DFT results

InSiS3 (space group C2/m), Cl on S's site, site 4i at 0.31 0 0.11, in the growth that favours it most by r2SCAN+rVV10 with HSE06 band edges (remark: further charges may be stable) -> E_f(q = +1, E_F = E_VBM) -0.73 eV, E_f(q = -1, E_F = E_VBM) 2.52 eV
trirutile ZnSb2O6, native Zn interstitial (Zn_i), in the growth limit that most favours this defect by r2SCAN with HSE06 band edges (remark: further charges may be stable) -> E_f(q = +2, E_F = E_VBM) -3.22 eV, E_f(q = 0, E_F = E_VBM) 2.18 eV
Ag1 Co1 O2 (space group P6_3/mmc), native Co interstitial (Co_i), in the growth limit that most favours this defect by r2SCAN with HSE06 band edges -> E_f(q = +1, E_F = E_VBM) 2.90 eV, E_f(q = 0, E_F = E_VBM) 4.21 eV, E_f(q = -1, E_F = E_VBM) 7.06 eV
K2 S2 Se1 Th1 (space group C2/m), Y on the Th site (Y_Th), in the growth limit that most favours this defect by r2SCAN+rVV10 with HSE06 band edges -> E_f(q = +1, E_F = E_VBM) 0.43 eV, E_f(q = 0, E_F = E_VBM) 0.93 eV, E_f(q = -1, E_F = E_VBM) 1.99 eV
Ge1 Sc2 Se4 (space group Fd-3m), F on the Se site (F_Se), in the growth limit that most favours this defect by r2SCAN+rVV10 with HSE06 band edges -> E_f(q = +1, E_F = E_VBM) 0.65 eV, E_f(q = 0, E_F = E_VBM) 1.87 eV
Hg1 P2 (space group P4_32_12), O on the P site (O_P), Wyckoff position 8b at (0.02, 0.02, 0.63), most favourable chemical potential limit for the defect by r2SCAN with HSE06 band edges -> E_f(q = +1, E_F = E_VBM) 1.06 eV, E_f(q = 0, E_F = E_VBM) 2.00 eV, E_f(q = -1, E_F = E_VBM) 2.94 eV
Cu2 Rb2 S4 Ti1 (space group P4_2/mcm), Cu-on-Ti antisite defect (Cu_Ti), in the growth limit that most favours this defect by r2SCAN with HSE06 band edges -> E_f(q = -2, E_F = E_VBM) 4.01 eV, E_f(q = -3, E_F = E_VBM) 6.82 eV
B20 RuGe (space group P213), Ru vacancy, in the growth that favours it most by r2SCAN with HSE06 band edges -> E_f(q = 0, E_F = E_VBM) 1.16 eV, E_f(q = -1, E_F = E_VBM) 1.17 eV, E_f(q = -2, E_F = E_VBM) 1.20 eV
Cd1 Cu2 Ge1 S1 Te3 (space group Cm), F on the Te site (F_Te), 2a position (0.63, 0, 0.19), optimal growth conditions for forming this defect by r2SCAN+rVV10 with HSE06 band edges -> E_f(q = +1, E_F = E_VBM) 1.13 eV, E_f(q = -1, E_F = E_VBM) 2.05 eV
orthorhombic Ru2Si3, As on the Si site (As_Si), 8d site (0.13, 0.4, 0.4), growth conditions most favorable to the defect by r2SCAN with HSE06 band edges (remark: further charges may be stable) -> E_f(q = +1, E_F = E_VBM) -0.01 eV, E_f(q = 0, E_F = E_VBM) 1.08 eV
rock-salt PbSe (space group Fm-3m), H in an interstitial position (H_i), in the growth limit that most favours this defect by r2SCAN+rVV10 with HSE06 band edges -> E_f(q = +1, E_F = E_VBM) 1.31 eV, E_f(q = -1, E_F = E_VBM) 2.49 eV
Mg4ZnO5 (space group C2/m), Li on Zn's site, in the growth that favours it most by r2SCAN with HSE06 band edges (remark: further charges may be stable) -> E_f(q = 0, E_F = E_VBM) 1.15 eV, E_f(q = -1, E_F = E_VBM) 1.93 eV
alpha-AgSbS2 (space group C2/c), H in an interstitial position (H_i), in the growth limit that most favours this defect by r2SCAN with HSE06 band edges -> E_f(q = +1, E_F = E_VBM) 0.15 eV, E_f(q = -1, E_F = E_VBM) 2.95 eV
K1 La1 Na1 Nb1 O5 (space group P4/nmm), Na vacancy (V_Na), in the growth limit that most favours this defect by r2SCAN with HSE06 band edges -> E_f(q = 0, E_F = E_VBM) 1.82 eV, E_f(q = -1, E_F = E_VBM) 3.11 eV
Ba1 Ge1 O6 Te1 (space group P-6c2), Te vacancy (V_Te), in the growth limit that most favours this defect by r2SCAN with HSE06 band edges -> E_f(q = +1, E_F = E_VBM) 6.75 eV, E_f(q = -1, E_F = E_VBM) 11.51 eV, E_f(q = -2, E_F = E_VBM) 15.05 eV, E_f(q = -3, E_F = E_VBM) 19.15 eV, E_f(q = -4, E_F = E_VBM) 23.56 eV
Sr2ZnS3 (space group Pnma), Li on Sr's site, site 4c at 0.24 0.25 0.96, in the growth that favours it most by r2SCAN with HSE06 band edges (remark: further charges may be stable) -> E_f(q = +1, E_F = E_VBM) 0.80 eV, E_f(q = 0, E_F = E_VBM) 1.27 eV, E_f(q = -1, E_F = E_VBM) 1.80 eV
P2 Sr2 Zn1 (space group Ibam), Zn vacancy (V_Zn), in the growth limit that most favours this defect by r2SCAN+rVV10 with HSE06 band edges -> E_f(q = +2, E_F = E_VBM) 1.91 eV, E_f(q = 0, E_F = E_VBM) 1.71 eV, E_f(q = -1, E_F = E_VBM) 1.74 eV, E_f(q = -2, E_F = E_VBM) 1.83 eV
Cu3AsS4 (space group Pmn21), Nd on Cu's site, site 2a at 0 0.16 0, in the growth that favours it most by r2SCAN with HSE06 band edges (remark: further charges may be stable) -> E_f(q = +2, E_F = E_VBM) 2.02 eV, E_f(q = 0, E_F = E_VBM) 2.87 eV
BaCu6Ge2S8 (space group Pbcm), N on S's site, site 4d at 0.42 0.77 0.25, in the growth that favours it most by r2SCAN with HSE06 band edges (remark: further charges may be stable) -> E_f(q = 0, E_F = E_VBM) 2.81 eV, E_f(q = -1, E_F = E_VBM) 3.11 eV
titanite-type CaGe2O5 (space group C2/c), Cl on the O site (Cl_O), 8f (0.19, 0.44, 0.93), growth conditions giving the lowest defect formation energy by r2SCAN with HSE06 band edges (remark: further charges may be stable) -> E_f(q = -1, E_F = E_VBM) 6.95 eV
Y(CN2)F (space group P21/m), O on F's site, in equilibrium with the phases into which the crystal would decompose by r2SCAN with HSE06 band edges (remark: further charges may be stable) -> E_f(q = 0, E_F = E_VBM) 2.81 eV, E_f(q = -1, E_F = E_VBM) 3.81 eV
Cd2 Ge1 P4 (space group Pnma), Se on the P site (Se_P), growth environment most conducive to this defect, lattice site 4c (0.1, 0.25, 0.96) by r2SCAN with HSE06 band edges -> E_f(q = +1, E_F = E_VBM) 0.08 eV, E_f(q = 0, E_F = E_VBM) 1.32 eV
Hg1 S3 Zn2 (space group Fdd2), native S interstitial (S_i), in the growth limit that most favours this defect by r2SCAN with HSE06 band edges -> E_f(q = +2, E_F = E_VBM) 0.87 eV, E_f(q = +1, E_F = E_VBM) 1.12 eV, E_f(q = 0, E_F = E_VBM) 1.71 eV, E_f(q = -2, E_F = E_VBM) 6.87 eV
B3 Bi1 F12 (space group P6_3/m), Pb on the Bi site (Pb_Bi), in the growth limit that most favours this defect by r2SCAN with HSE06 band edges -> E_f(q = 0, E_F = E_VBM) 1.29 eV, E_f(q = -1, E_F = E_VBM) 3.22 eV
Cu1 Pd1 S3 Sb1 (space group P2_12_12_1), Sb-on-Pd antisite defect (Sb_Pd), in the growth limit that most favours this defect by r2SCAN with HSE06 band edges (remark: further charges may be stable) -> E_f(q = +1, E_F = E_VBM) 0.34 eV, E_f(q = 0, E_F = E_VBM) 1.18 eV, E_f(q = -1, E_F = E_VBM) 1.96 eV
Cd2Si2AsP3 (space group C2), Li on Cd's site, in the growth that favours it most by r2SCAN with HSE06 band edges -> E_f(q = 0, E_F = E_VBM) 1.14 eV, E_f(q = -1, E_F = E_VBM) 1.17 eV
Cd4Te3S (space group Pmm2), S on Te's site, site 2g at 0 0.26 0.77, in the growth that favours it most by r2SCAN+rVV10 with HSE06 band edges -> E_f(q = 0, E_F = E_VBM) 0.12 eV
As2 Sr1 Zn2 (space group P-3m1), Li on the Zn site (Li_Zn), in the growth limit that most favours this defect by r2SCAN with HSE06 band edges -> E_f(q = 0, E_F = E_VBM) 0.09 eV, E_f(q = -1, E_F = E_VBM) 0.11 eV
Ba3 O6 Y2 (space group I4/mmm), N on the O site (N_O), at (0, 0, 0.3), Wyckoff 4e, for the growth condition that minimizes the defect's E_f by r2SCAN with HSE06 band edges (remark: further charges may be stable) -> E_f(q = 0, E_F = E_VBM) 1.78 eV, E_f(q = -1, E_F = E_VBM) 3.59 eV
Y3ScO6 (space group Ia-3), Ni on Sc's site, in the growth that favours it most by r2SCAN with HSE06 band edges -> E_f(q = -3, E_F = E_VBM) 13.33 eV
Cu2 Ge1 Hg1 S3 Se1 (space group Cm), Ge vacancy (V_Ge), in the growth limit that most favours this defect by r2SCAN with HSE06 band edges -> E_f(q = +2, E_F = E_VBM) 2.65 eV, E_f(q = -2, E_F = E_VBM) 4.75 eV, E_f(q = -3, E_F = E_VBM) 6.11 eV, E_f(q = -4, E_F = E_VBM) 6.98 eV
TeSe (space group P1), N on Se's site, site 1a at 0.73 0.77 0.84, in the growth that favours it most by r2SCAN+rVV10 with HSE06 band edges -> E_f(q = +3, E_F = E_VBM) 3.58 eV, E_f(q = +1, E_F = E_VBM) 3.56 eV, E_f(q = 0, E_F = E_VBM) 3.60 eV, E_f(q = -1, E_F = E_VBM) 3.90 eV